DFT results

HSE predicts that monoclinic Sn2Zn2Se3Te (space group C2) (remark: doubtful: it relaxed to a cell whose proportions differ from the given one's by over 8%) has a conventional cell volume of 446.1 Å³, a number of atoms in the cell of 16 and a volume per atom of 27.88 Å³.